Task: estimate the r2SCAN+rVV10 result for antifluorite K2S.
Answer: formation energy -1.27 eV/atom
As measured, K2S (Fm-3m) has a formation enthalpy of -376 kJ/mol, or -1.3 eV/atom (298 K).

Task: estimate the r2SCAN meta-GGA result for Ga4NiCo3 (space group P4/mmm).
Answer: (ρλ)_max (worst transport axis) 15.3 ×10⁻¹⁶ Ω m²

Task: estimate the r2SCAN+rVV10 result for glassy La0.46Si0.35Ti0.19O1.77 (remark: a learned potential made the glass).
Answer: c_v (harmonic, 100 K) 0.198 J/g·K, c_v (harmonic, 150 K) 0.288 J/g·K, c_v (harmonic, 200 K) 0.356 J/g·K, c_v (harmonic, 250 K) 0.409 J/g·K, c_v (harmonic, 300 K) 0.449 J/g·K and c_v (harmonic, 400 K) 0.504 J/g·K

Task: estimate the MACE-MPA-0 (machine-learned potential) result for delafossite CuScO2 (space group R-3m) (+1.5% biaxial strain in the (11-20) plane, other dimensions held).
Answer: frequency of the lowest Γ-point optical mode (negative values denote imaginary frequencies) 119.9 1/cm

Q: What does r2SCAN meta-GGA give for Ba3Pb2B3O9Br (space group C2221) (remark: without LO-TO splitting)?
A: The highest-frequency Γ mode without LO–TO splitting is 1274 1/cm.

Q: What does DFT (PBEsol) give for Sc2InN (space group R-3m)?
A: The electronic DOS in a window of about ±0.4 eV centered on the Fermi energy is 0.514 states/eV per atom.

Q: What does r2SCAN with HSE06 band edges give for B on Si's site in MgAl2SiN4 (space group I-42m) (in the growth that favours it most) (remark: further charges may be stable)?
A: The formation energy at the VBM for charge state +1 is 2.06 eV, the formation energy at the VBM for charge state 0 is 2.99 eV and the formation energy at the VBM for charge state -1 is 4.72 eV.

Task: estimate the r2SCAN meta-GGA result for La3NpO6Cl3 (space group P63/m).
Answer: m_e* (∥ ab) 20 m_e and m_e* along c 1.6 m_e

Task: estimate the r2SCAN meta-GGA result for γ-Y2Si2O7 (space group P21/c).
Answer: conduction-band Fröhlich electron–phonon coupling constant 2.30, electron-polaron binding energy E_b 168 meV, polaron mass for electrons 0.86 m_e, Fröhlich electron-phonon coupling parameter for holes 5.07, hole polaron stabilization energy 388 meV and m_pol (holes) 14 m_e

Task: estimate the RPBE result for the (001) surface of Sn4SbSe7 (space group Cm).
Answer: surface energy per unit area 0.01 J/m²

Q: What does r2SCAN meta-GGA give for Cu2Pt2La3Ge4 (space group Immm)?
A: The (ρλ)_max (worst transport axis) is 25.7 ×10⁻¹⁶ Ω m².

Task: estimate the r2SCAN meta-GGA result for Pd4MgO8 (space group R-3m).
Answer: volume per atom 12.4 A^3/atom

Task: estimate the r2SCAN+rVV10 result for Mg(ClO3)2·2H2O (space group P21/c).
Answer: rms vibrational amplitude of magnesium along a single axis at T = 0 K 0.057 angstrom, rms vibrational amplitude of hydrogen along a single axis at T = 0 K 0.150 angstrom, rms vibrational amplitude of chlorine along a single axis at T = 0 K 0.051 angstrom and rms vibrational amplitude of oxygen along a single axis at T = 0 K 0.072 angstrom

Task: estimate the r2SCAN+rVV10 and HSE06 result for MnRb2Te2 (space group Ibam).
Answer: electronic dielectric constant 4.14, lattice contribution to the permittivity ε_latt 2.66, RI 2.03, n_max − n_min 0.178, sub-gap reflectivity R 0.116 and α_el 23.6 Å³ per formula unit

Q: What does r2SCAN shifted to the HSE06 gap give for LiBiTi2O6 (space group R3)?
A: The RI (long-wavelength limit) is 2.36, the electronic dielectric constant is 5.57, the 589 nm refractive index is 2.46, the Δn(λ → ∞) is 0.144, the birefringence at 589 nm is 0.166 and the V-number is 18.

Q: What does r2SCAN meta-GGA give for HfZn11Al (space group C2/m)?
A: The unscreened Drude plasma energy is 5.04 eV, the smallest principal Drude plasma energy ħω_p is 4.76 eV, the lowest plasmon energy ħω_pl is 13.39 eV, the solar absorptivity of the opaque material is 36 %, the fraction of daylight transmitted by a 10-nm-thick film is 9 % and the spectral extent of optical hyperbolicity is 0.00 eV.

Task: estimate the PBE+D3 result for alpha-WB.
Answer: second-order elastic constant C33 610 GPa, second-order elastic constant C44 243 GPa and second-order elastic constant C66 273 GPa

Task: estimate the r2SCAN+rVV10 with HSE06 band edges result for terbium substituting for cadmium in ordered CdTe0.75Se0.25 (space group P-43m) (remark: further charges may be stable; 4f levels left out).
Answer: (1+/0) donor level above the valence band 1.43 eV and (1+/0) donor level below the conduction band 0.01 eV

Task: estimate the r2SCAN meta-GGA result for VCuTe2 (space group P21/m) (remark: metallic, and in good metals electrons carry most of the heat).
Answer: Pugh's ductility index (B/G) 1.63, longitudinal acoustic velocity 3.91 km s⁻¹, shear sound velocity 2.27 km s⁻¹, Debye velocity 2.52 km s⁻¹, Debye temperature θ_D 264 K and minimum lattice thermal conductivity κ_min 0.58 W m⁻¹ K⁻¹

Q: What does LAK give for Ag8GeS6 (space group Pna21) (on the r2SCAN structure)?
A: The calculated smallest direct gap is 1.31 eV.
Measurements on Ag8GeS6 (Pna21) find a band gap of 1.39 eV (single crystal, photocurrent quantum yield spectra).

Q: What does r2SCAN meta-GGA give for Sr2Pt4AlSi3 (space group P-4m2)?
A: The (ρλ)_max (worst transport axis) is 32.1 ×10⁻¹⁶ Ω m².

Task: estimate the r2SCAN meta-GGA result for GaNi4Sc2Ge3 (space group P-4m2).
Answer: ⟨q_Bader⟩(Sc) 1.63 e, ⟨q_Bader⟩(Ni) -0.54 e, ⟨q_Bader⟩(Ga) 0.14 e and ⟨q_Bader⟩(Ge) -0.41 e

Q: What does DFT (PBEsol) give for HfZrIr4 (space group F-43m)?
A: The electronic DOS in a window of about ±0.4 eV centered on the Fermi energy is 0.947 states/eV per atom, the Voigt–Reuss–Hill shear modulus is 139.9 GPa, the modulus of elasticity (Hill average) is 358.8 GPa, the second-order elastic constant C11 is 421.2 GPa, the second-order elastic constant C12 is 201.6 GPa and the second-order elastic constant C44 is 164.4 GPa.

Q: What does r2SCAN meta-GGA give for Hg2PbF8 (space group I-42m)?
A: The electron effective mass for density of states calculations is 0.29 m_e, the effective density of states in the conduction band at room temperature is 3.8e+18 cm⁻³, the energy difference between the first and second conduction bands is 4.41 eV, the m_h* is 2.5 m_e, the hole density-of-states effective mass is 6.3 m_e and the N_V (300 K) is 4e+20 cm⁻³.